{"compound": "CuCoHfS4", "space_group": "Imma", "method": "HSE", "calculated energy gap [eV]": 1.11}
{"compound": "CaSF", "space_group": "I4/mmm", "method": "HSE", "calculated energy gap [eV]": 3.14}
{"compound": "ZrSe", "space_group": "P63mc", "method": "r²SCAN-L", "remark": "doubtful: so small a gap may close between the k-points", "calculated energy gap [eV]": 0.02}
{"compound": "Gd3Nb0.7Sb0.3O7", "space_group": "Cmcm", "system": "substitutionally disordered alloy", "method": "HSE", "remark": "The cell didn't keep the structure that is given, since the atoms of one kind of site moved 0.22 Å together, so its values are those of a distorted form", "calculated energy gap [eV]": 4.52}
{"compound": "BaFeSi3", "space_group": "I4mm", "system": "(100) surface, 12.7 Å film", "method": "HSE", "calculated energy gap [eV]": 0.00}
{"compound": "Cu2CdSiSe3S", "space_group": "Cm", "method": "HSE", "calculated energy gap [eV]": 1.71}
{"compound": "SrCo2In2", "space_group": "I4/mmm", "system": "on the lattice of SrIr2In2", "method": "PBEsol+DMFT", "calculated energy gap [eV]": 0.00}
{"compound": "GeSi4", "space_group": "I-4m2", "system": "at 1.5 GPa", "method": "GFN1-xTB (tight binding)", "calculated energy gap [eV]": 0.37, "experimental value": "Si0.8Ge0.2 (alloy, amorphous): optical gap 1.62 eV (film, hydrogenated (a-Si1-xGex:H), glow discharge)"}